| compound | space group | system | method | result |
|---|---|---|---|---|
| trigonal VCr₃Ga₂C₂ | P3m1 | - | r²SCAN | nearest neighbours (Cr–C) 1.99 Å; nearest neighbours (V–C) 2.01 Å; nearest neighbours (Cr–Ga) 2.65 Å |
| BiTlSeTe | P-6m2 | - | r²SCAN+rVV10 | formation energy -0.41 eV/atom |
| BaZnSn2F8 | P-1 | electrons | r²SCAN+SOC | Seebeck coefficient at 300 K (doping 1e+18 per cm³) -574 μV/K; Seebeck coefficient at 300 K (doping 1e+19 per cm³) -379 μV/K; Seebeck coefficient at 300 K (doping 1e+20 per cm³) -198 μV/K; Seebeck coefficient at 300 K (doping 1e+21 per cm³) -81 μV/K |
| LaRhP | I41md | - | r²SCAN | mean Bader basin volume (La) 20.6 Å³; mean Bader basin volume (Rh) 20.7 Å³; mean Bader basin volume (P) 20.3 Å³ |
| orthorhombic NiPd₆Cu₂ | Fmmm | - | r²SCAN | log moment slope with log volume 0.23; hydrostatic bulk modulus 177 GPa |
| Nb2CSTe | P3m1 | sheet, 1 layer | r²SCAN+D3(BJ) | cleavage energy 0.63 J/m2 |
| tetragonal Ba₅AgZn₂ | I4/mcm | - | r²SCAN | mean Bader basin volume (Ba) 38.6 Å³; mean Bader basin volume (Ag) 53.1 Å³; mean Bader basin volume (Zn) 39.0 Å³ |
| C5H14ClN3 | P21/c | at 8 GPa | DSH | computed smallest direct gap 7.617 eV |